DFT results

Q: What does PBEsol+DMFT give for intermetallic Pt4Ni6LiAu [I4/mmm] (keeping the Pt4Pd6LiAu lattice)?
A: The electronic specific heat coefficient C_el/T is 124.6 mJ/(mol K²).

Q: What does r²SCAN give for intermetallic SrAu2ZnGa2 [P-3m1]?
A: The energy above the convex hull is 62 meV atom⁻¹, the cohesive energy E_c is 3.13 eV atom⁻¹, the DOS at E_F is 0.31 per eV per atom, the γ_bare is 4.38 mJ/(mol K²), the ρ_calc is 9.17 g/cm³ and the energy of formation including the spin-orbit interaction is -0.508 eV atom⁻¹.

Task: estimate the r2SCAN+rVV10 result for NdYb3S6 (neodymium ytterbium sulfide) [P2_1/m].
Answer: energy above the convex hull 53 meV atom⁻¹, DOS at E_F 0.54 per eV per atom, γ_bare 12.7 mJ/(mol K²), ρ_calc 6.25 g/cm³ and total magnetization excluding the 4f moments of neodymium 0.00 μB per formula unit

Q: What does PBEsol+DMFT give for CuBeSe2 [I-42d] (+1% uniaxial strain along [110], other dimensions held)?
A: The electronic specific heat coefficient C_el/T is 7.592 mJ/(mol K²).